First-principles data

Calculations on sodium bismuth disulfide (P4₁2₁2, tetragonal) with r²SCANh yield a magnetic moment of 0.00 μB per atom. Calculations on I4/mcm Ir3Si(001) on P63mc CdSe(11-20) with r²SCAN+rVV10 with HSE06 band edges (remark: this method failed a lab check: a barrier's change between two metals on one substrate) yield an electron barrier of -0.36 eV and a hole barrier of 1.82 eV.